Pb$_3$Ag$_7$ (space group C2/m) (at 2.5 GPa) was studied in r²SCAN, where its maximum distance from Ag to its first-shell neighbors equals 3.234 Å and its change in cell volume equals -3.208 %.